First-principles data

compound  symmetry  system  method  remark  result
C$_{22}$H$_{34}$CoN$_{2}$O$_{20}$Zn  #2  -  r²SCAN+U+rVV10  -  C11 25.4 GPa; C12 25.2 GPa; C13 17.1 GPa; C22 99.4 GPa; C23 32.4 GPa; C33 67.0 GPa
monolayer MoS2 on Ru(0001)  -  -  r²SCAN+rVV10  -  work of adhesion W$_{adh}$ for rigid separation 1.75 J/m2; out-of-plane spacing between the 2D layer and the electrode 2.26 angstrom; WF of the contact 5.07 eV; vacuum level change (sheet-covered minus bare surface) -0.248 eV
HgS$_{6}$Zn$_{5}$  #156  neutral Hg on the Zn site (Hg$_\text{Zn}$) (site 4 of 5), 48-atom cell, from the pure elements  r²SCAN  doubtful: it includes the strain energy of another functional's geometry  formation energy 1.8 eV
LaTiSbO6  P312  -  r²SCAN  -  electron mass m* in the basal (ab) plane 0.90 m0; electron effective mass along c 3.4 m0
SiTe  Pnma  -  r²SCAN  -  incompressibility 19 GPa
Na2CdZn3AlGaSe8  P1  on the lattice of Na2CdZn3AlGaS8  AM05  -  calculated smallest valence-to-conduction band gap at the same k-point 1.633 eV
Cd$_{4}$CrO$_{8}$Pa  #160  -  r²SCAN+U  -  m$_{h}$* (ab plane) 16 m0; hole eff. mass (c direction) 19 m0
InNi$_{2}$Te$_{3}$  #164  -  r²SCAN+rVV10  -  real part of the relative permittivity at 633 nm -6.1; imaginary part of the dielectric constant at a wavelength of 633 nm 21
As$_{2}$La$_{6}$Se$_{3}$Sn  #12  -  r²SCAN+rVV10  -  imaginary part of the interband dielectric function at 3 eV 7.1; imaginary part of the interband dielectric function at 5 eV 7.4
Au$_{2}$IrSc$_{4}$Zn  #166  -  r²SCAN  -  E$_{f}$ -0.8 eV/atom
Y3MnB7  Cmcm  -  r²SCAN  -  C44 160 GPa; C55 168 GPa; C66 160 GPa
In$_{3}$P$_{2}$Sb  #8  -  GW (G₀W₀@r²SCAN)  -  calculated E$_{gap}$ 0.4 eV
amorphous SiO$_{2}$-CaO (molar ratio 95:5)  -  -  r²SCAN+rVV10  a learned potential made the glass  mass density 2.338 g/cm3; elastic modulus 67.8 GPa; cation coordination number (mean) 4.05; mean bond length 1.669 angstrom; formation energy -2.98 eV/atom
Fe2Co2Pd4As3P  Fmm2  +3.6% shear strain between [010] and [001]  BEEF-vdW  -  DOS near E$_{F}$ (about ±0.4 eV) 0.819 states/eV per atom
Pd(111) deposited on calcite-structured MgCO$_{3}$(10−14)  -  -  r²SCAN+rVV10  -  vertical distance across the interface 2.30 angstrom
Ag2ZnSiS4  Pmn21  Zn on Ag's site, in the growth that favours it most  r²SCAN with HSE06 band edges  -  defect formation energy at mid-gap 0.95 eV
altaite (PbTe)  -  substitutional Co on the Pb site (Co$_\text{Pb}$)  r²SCAN+rVV10 with HSE06 band edges  further charges may be stable  number of singly occupied orbitals in the 0 charge state 3; number of singly occupied orbitals in the -1 charge state 2
ScSiW  #62  -  r²SCAN, from the Fermi surface  -  average plasma frequency 3.12 eV
Ag$_{2}$GaInO$_{4}$  #164  -  r²SCAN  -  strongest infrared line wavenumber 535 cm^-1; intensity of the strongest IR band 1583 km/mol; ΣI_IR 4259 km/mol; highest polar LO phonon frequency 668 cm^-1
Nd2PdGeRu2O12  P312  -  HSE06  4f levels left out  calculated E$_{gap}$ 2.4 eV
CsNa2SbSe4  I-42m  +1.6% uniaxial strain along [100], other dimensions held  mBEEF  -  calculated E$_{gap}$ 2.3 eV
Ca$_{2}$IrPdZn  #44  -  PBEsol with spin–orbit coupling  -  ħΩ_p 4.0 eV; Fermi velocity v$_{F}$ (rms) 0.56 ×10⁶ m/s; total density of states at E$_{F}$ (spin up + spin down) 0.39 per eV per atom; electron–phonon coupling constant λ 0.22; λ$_{tr}$ 0.21; phonon energy at which the cumulative transport electron-phonon coupling reaches half its total 12 meV
Cr$_{3}$Rh$_{3}$S$_{8}$  #2  -  r²SCAN  -  modulus of rigidity 51 GPa; Young's modulus E 131 GPa
Ca5Te4S  Immm  electrons  r²SCAN with spin–orbit coupling  -  Seebeck coefficient at 900 K and a carrier concentration of 1e+18 cm⁻³ -632 uV/K; Seebeck coefficient at 900 K and a carrier concentration of 1e+19 cm⁻³ -434 uV/K; Seebeck coefficient at 900 K and a carrier concentration of 1e+20 cm⁻³ -242 uV/K; Seebeck coefficient at 900 K and a carrier concentration of 1e+21 cm⁻³ -88 uV/K
Zr4Mo3  P6/mmm  -  r²SCAN  -  imaginary part of the interband dielectric function at 0.5 eV 80; imaginary part of the interband dielectric function at 0.75 eV 52; imaginary part of the interband dielectric function at 1 eV 45; imaginary part of the interband dielectric function at 1.25 eV 52; imaginary part of the interband dielectric function at 1.5 eV 49; imaginary part of the interband dielectric function at 2 eV 35
AlNbO$_{3}$  #187  temperature: 300  Boltzmann equation in r²SCAN  -  average κ$_{L}$ at 300 K (BTE, r2SCAN) 45.50 W/(m K); smallest eigenvalue of the κ$_{L}$ tensor at 300 K (r2SCAN-BTE) 24.02 W/(m K); κ$_{ph}$ anisotropy ratio (max/min, 300 K, r2SCAN-BTE) 2.34; mean relative phonon linewidth at 300 K (BTE, r2SCAN) 1.11 %; off-diagonal share of the lattice thermal conductivity at 300 K from r2SCAN Boltzmann transport 0.43 %
Ba$_{2}$SSe$_{3}$Si  #11  p-type carriers  HSE06 with spin–orbit coupling  -  Seebeck coefficient at 900 K and a carrier concentration of 1e+18 cm⁻³ 688 uV/K; Seebeck coefficient at 900 K and a carrier concentration of 1e+19 cm⁻³ 490 uV/K; Seebeck coefficient at 900 K and a carrier concentration of 1e+20 cm⁻³ 293 uV/K; Seebeck coefficient at 900 K and a carrier concentration of 1e+21 cm⁻³ 105 uV/K
LiTl$_{4}$Y$_{3}$  #166  -  r²SCAN  -  E$_{f}$ -0.4 eV/atom
CaN$_{2}$OW  #1  p-type carriers  r²SCAN with spin–orbit coupling  The undoped crystal's own electrons and holes change the coefficient by 10 μV/K or more up to 10¹⁸ per cm³ at 900 K, and the second set's often at heavier doping and lower temperature too. Those values hang on the gap, and on giving electrons and holes the same relaxation time. r2SCAN usually makes a gap too narrow. HSE06 gives these bands a gap of 1.62 eV  Seebeck coefficient at 900 K and a carrier concentration of 1e+18 cm⁻³ 504 uV/K; Seebeck coefficient at 900 K and a carrier concentration of 1e+19 cm⁻³ 507 uV/K; Seebeck coefficient at 900 K and a carrier concentration of 1e+20 cm⁻³ 312 uV/K; Seebeck coefficient at 900 K and a carrier concentration of 1e+21 cm⁻³ 122 uV/K
Rh$_{3}$Sn  #194  -  r²SCAN  -  imaginary part of the interband dielectric function at 3 eV 18; imaginary part of the interband dielectric function at 5 eV 7.2
C16H10ZnN4O2  P-1  -  HSE06+D3  -  volume per atom 10 Å³ per atom
Li$_{8}$O$_{6}$Rh  #148  -  HSE06  -  largest sphere-integrated Rh moment magnitude 0.61 Bohr magnetons